Computed values

DFT (r2SCAN) run on tetragonal NbSnScO₆ (P4₂nm) finished: NLO coefficient d_powder = 2.63 pm/V, largest nonlinear optical coefficient d with fundamental and second harmonic polarised in the same direction = 3.29 pm/V, Miller's delta = 0.047 pm/V
DFT (r2SCAN) run on tetragonal copper tungsten sulfide (P4̄2m) finished: NLO coefficient d_powder = 7.48 pm/V, largest nonlinear optical coefficient d with fundamental and second harmonic polarised in the same direction = 10.2 pm/V, Miller's delta = 0.067 pm/V
DFT (r2SCAN) run on wurtzstannite copper zinc silicon selenide finished: NLO coefficient d_powder = 17.9 pm/V, largest nonlinear optical coefficient d with fundamental and second harmonic polarised in the same direction = 43.1 pm/V, Miller's delta = 0.052 pm/V
DFT (r2SCAN) run on Na4Al3Si3O12Cl (P-43n) finished: NLO coefficient d_powder = 0.25 pm/V, largest nonlinear optical coefficient d with fundamental and second harmonic polarised in the same direction = 0.35 pm/V, refractive index n = 1.485, Miller's delta = 0.144 pm/V [experiment: refractive index = 1.48 (sodalite, at 589 nm)]